Computed values

Formula & Space group & Functional & Result \\
\hline
InGa2AlAs4 & C2 & HSE06 & volume of the conventional unit cell (16 atoms) 387.2 Å³ \\
NaB2AsO6 & P-31c & r2SCAN & volume of the conventional unit cell (20 atoms) 196.6 Å³ \\
C10H16N2O3S4 & C2/c & r2SCAN+rVV10 & unit cell volume (140 atoms) 1414 Å³ \\
BaMnAsF & P4/nmm & r2SCAN+rVV10 & volume of the unit cell 171.7 Å³; number of atoms in the cell 8 \\